[r2SCAN+rVV10] CsAuP (Cmce): per-atom electron population of the occupied Cs(5p) states = 6.0, band center ε_5p − E_VBM of occupied Cs states = -9.43 eV, per-atom electron population of the occupied Au(5d) states = 9.7, band center ε_5d − E_VBM of occupied Au states = -4.20 eV, per-atom electron population of the occupied P(3p) states = 4.0, band center ε_3p − E_VBM of occupied P states = -3.00 eV
[r2SCAN+U] Li2FeW2O8 (P-1, no. 2): density ρ = 6.79 g cm⁻³, decomposition energy (negative if stable) = -7 meV per atom
[r²SCAN] SrIn7Sn4 (P-1): DOS(E_F) (with SOC) = 0.37 per eV per atom
[r2SCAN shifted to the HSE06 gap] K4SnO4 (P-1, no. 2): refractive index at 39° from [001] at a wavelength of 589 nm = 1.67, principal refractive index at 589 nm (11° from b) = 1.68, refractive index at 589 nm for light polarized at 39° to a = 1.70
[WC] InSb2Te4, neutral indium vacancy (V_In) in a sheet, 28-atom cell, from the pure elements (remark: doubtful: it includes the strain energy of another functional's geometry): E_form = 0.45 eV
[r2SCANh] Y8PdIn7O24 (P-1): volume per atom = 12.8 Å3/atom
[r2SCAN+U] Cu2Mn(AsO4)2 (P-1, no. 2): shear modulus μ = 38 GPa, elastic modulus (E) = 101 GPa
[r²SCAN] BaRuTaO6 (P312): heat of formation = -2.43 eV per atom